DFT results

Heusler Ni₂TaAl; r2SCAN meta-GGA; per-axis rms displacement of Ni atoms from equilibrium at 298 K 0.105 Å; per-axis rms displacement of Ta atoms from equilibrium at 298 K 0.068 Å; per-axis rms displacement of Al atoms from equilibrium at 298 K 0.074 Å
ordered GaSe₀.₇₅S₀.₂₅ [P6₃mc]; G0W0 with spin-orbit coupling; theoretical energy band gap 2.36 eV
ordered Sr₀.₅Ca₁.₅Zn [P4mm]; r2SCAN meta-GGA (remark: metallic, and in good metals electrons carry most of the heat); electronic contribution to the thermal conductivity at room temperature (Wiedemann–Franz law) 33 W m-1 K-1; B/G 1.49; longitudinal wave speed cL 3.96 km s⁻¹; transverse acoustic velocity 2.35 km s⁻¹; mean sound velocity vm 2.61 km s⁻¹; Debye temperature 245 K; glass limit of κ_lat 0.48 W m-1 K-1
Ba1 S4 Sr1 V1 [P2₁/m]; r2SCAN+rVV10; abs(CQ) for Sr 24.4 MHz; highest nuclear quadrupole resonance frequency of strontium 3.75 MHz; principal EFG component Vzz at the V site -6.04 ×10²¹ V/m²; EFG asymmetry parameter η at the V site 0.18; abs(CQ) for V 7.59 MHz; highest nuclear quadrupole resonance frequency of vanadium 1.62 MHz